DFT results

DFT-HSE06 gives Bi6Ti3RuO18 in P1 a theoretical smallest direct band-gap energy E_g,dir of 0.81 eV. r2SCAN+rVV10 gives RbCeTeS in R3m a theoretical smallest direct band-gap energy E_g,dir of 0.98 eV and a theoretical band gap with SOC of 0.91 eV. DFT-HSE06 gives Ba2CdTe2F2 in P-4m2 a theoretical smallest direct band-gap energy E_g,dir of 2.61 eV, a theoretical band gap with SOC of 2.34 eV and a theoretical minimum direct band gap with spin-orbit coupling of 2.34 eV. DFT-HSE06 predicts that K2U(PO4)2 in P-3 has a theoretical smallest direct band-gap energy E_g,dir of 3.56 eV. DFT-HSE06 predicts that Cs2Cu(SeO3)2 in C2/m has a theoretical smallest direct band-gap energy E_g,dir of 3.03 eV. optB86b-vdW predicts that Fe2(SeO3)3 in P63/m has a theoretical smallest direct band-gap energy E_g,dir of 1.12 eV. DFT-HSE06 predicts that Na2CdUSe4 in P2/m has a theoretical smallest direct band-gap energy E_g,dir of 2.41 eV. DFT-HSE06 gives Sr2CoO2Br2 in I4/mmm a theoretical smallest direct band-gap energy E_g,dir of 4.21 eV.